DFT results

1. monoclinic ZnEu2H4Br2 (space group C2, no. 5): r²SCAN E_f -1.0 eV atom⁻¹
2. tetragonal Sn4PtCs (space group I4/mcm, no. 140): GGA-PBE E_f -0.3 eV atom⁻¹
3. monoclinic InLiGeTe4 (space group Pc, no. 7): r2SCAN+rVV10 E_f -0.4 eV atom⁻¹
4. tetragonal SrSO4 (space group I41/a, no. 88): HSE E_f -2.3 eV atom⁻¹ [observed: SrSO4 (celestite, Pnma): formation enthalpy = -345.3 kcal/mol (298 K)]
5. rhombohedral ordered Rb0.5Li0.5LaO2 (space group R3m, no. 160): r²SCAN E_f -2.9 eV atom⁻¹
6. corundum-type In2O3: PBE+rVV10L (remark: doubtful: it includes the strain energy of another functional's geometry) E_f -1.6 eV atom⁻¹ [observed: formation enthalpy = -925.92 kJ/mol (α, 298 K)]
7. rhombohedral BiInPd3Se2 (space group R-3m, no. 166): GGA-PBE E_f -0.4 eV atom⁻¹
8. fergusonite NbLaO4: r²SCAN E_f -3.4 eV atom⁻¹
9. rhombohedral Pt2Te3 (space group R-3m, no. 166): r2SCAN+D4 E_f -0.4 eV atom⁻¹
10. orthorhombic WUB4 (space group Cmmm, no. 65): r²SCAN E_f -0.5 eV atom⁻¹
11. orthorhombic MnRbSbSe3 (space group Cmc21, no. 36): r2SCAN+rVV10 E_f -0.8 eV atom⁻¹
12. monoclinic ZnMn2Cr3Si9 (space group C2, no. 5): r²SCAN E_f -0.2 eV atom⁻¹